BaPtZn2Ge in I4mm by GGA-PBEsol -> in-plane ρλ product 17.02 10⁻¹⁶ Ω m², c-axis resistivity–mean free path product 18.77 10⁻¹⁶ Ω m², Hill-averaged Poisson ratio 0.338, polycrystalline longitudinal sound velocity 3.608 km/s, polycrystalline transverse sound velocity 1.784 km/s, Debye temperature (elastic) 217.6 K
Au2AgAl in R-3m by BLYP -> in-plane ρλ product 12.93 10⁻¹⁶ Ω m², c-axis resistivity–mean free path product 14.27 10⁻¹⁶ Ω m²
rhombohedral zirconium indium nitride Zr₂InN in R3̄m, No. 166, fixed Ti₂InN cell by GGA-PBEsol -> in-plane ρλ product 17.43 10⁻¹⁶ Ω m², c-axis resistivity–mean free path product 17.93 10⁻¹⁶ Ω m²
rhombohedral Zr₂NbMo₃ intermetallic in R3̄m, No. 166 by GGA-PBEsol -> in-plane ρλ product 11.18 10⁻¹⁶ Ω m², c-axis resistivity–mean free path product 13.34 10⁻¹⁶ Ω m², Hill-averaged Poisson ratio 0.354, polycrystalline longitudinal sound velocity 5.604 km/s, polycrystalline transverse sound velocity 2.665 km/s, Debye temperature (elastic) 339.2 K
Ag in Fm-3m, +1.5% biaxial strain in the (111) plane by LAK -> in-plane ρλ product 9.239 10⁻¹⁶ Ω m², c-axis resistivity–mean free path product 9.120 10⁻¹⁶ Ω m², strain-induced change in total energy 3.472 meV per atom, average in-plane stress (tensile positive) 1.657 GPa
rhombohedral PtRh intermetallic in R3̄m, No. 166 by r²SCAN -> in-plane ρλ product 3.626 10⁻¹⁶ Ω m², c-axis resistivity–mean free path product 3.524 10⁻¹⁶ Ω m²
Nb in Im-3m, +1.5% uniaxial strain along [001] by vdW-DF2 -> in-plane ρλ product 4.096 10⁻¹⁶ Ω m², c-axis resistivity–mean free path product 4.174 10⁻¹⁶ Ω m², strain-induced change in total energy 1.700 meV per atom, uniaxial tensile stress (negative in compression) 1.867 GPa
rhombohedral yttrium platinum telluride Y₂PtTe in R3̄m, No. 166 by r²SCAN -> in-plane ρλ product 28.75 10⁻¹⁶ Ω m², c-axis resistivity–mean free path product 18.86 10⁻¹⁶ Ω m²